First-principles data

r2SCAN meta-GGA gives Sc2Si (I4/mcm, no. 140) a magnetic moment per formula unit of 1.8 μB.